formula & space group & method & magnetization M [μB per atom] \\
\hline
K3SbO4 & P2/c, no. 13 & HSE06 & 0.0 \\
LiBa2OsO6 & Fm-3m & r²SCAN & 0.1 \\